* NiSnO3 (No. 161), temperature: 300, mass of: Sn, mass: 195.1: Boltzmann equation in r2SCAN+U, with Sn's mass set to 195.1 (remark: without scattering by spins) b-axis lattice thermal conductivity κ_l at T = 300 K from Boltzmann transport theory in r2SCAN+U, with one element assigned a different mass 18.35 W/m·K, phonon thermal conductivity in the c direction at 300 K from the BTE with r2SCAN+U force constants and an artificial mass for one element 22.14 W/m·K